Computed values

* rhombohedral Al5SbAs4 (#160): PBEsol unit-cell volume (hexagonal axes) 724.3 Å³, number of atoms in the cell 30
* monoclinic Mn4Ta2O9 (#9): r2SCAN unit-cell volume 690.6 Å³, number of formula units Z 4, volume per atom 11.51 Å³